First-principles data

Compound	Space group	Method	Remark	Result
K2ZnSn2Se6	P4/ncc	DFT-PBEsol	-	unit-cell volume (Z = 4) 1295 Å³
Al₂Mo	P4/mmm	DFT-PBEsol	-	unit-cell volume 56.11 Å³; number of formula units Z 1; volume per atom 18.70 Å³
AuAg	P-6m2	SevenNet-0 (machine-learned potential)	-	unit-cell volume 36.13 Å³; number of atoms in the cell 2
Ga4BAs3Sb2	R3m	PET-OMat-S (machine-learned potential)	-	unit-cell volume (hexagonal axes) 725.9 Å³; number of formula units Z 3; volume per atom 24.20 Å³
Ra₂SeF₂	I4/mmm	MS-PBEl	-	unit-cell volume (Z = 2) 271.9 Å³
3R-MoS₂	-	GFN1-xTB (tight binding)	doubtful: it relaxed to a cell whose proportions differ from the given one's by over 8%	unit-cell volume (hexagonal axes, Z = 3) 160.1 Å³; volume per atom 17.79 Å³
V₄NbMo	F4̄3m	vdW-DF3-opt2	-	unit-cell volume 347.1 Å³; number of atoms in the cell 24
CsV14S4	P4/mmm	DFT-r2SCAN	-	unit-cell volume (Z = 1) 310.3 Å³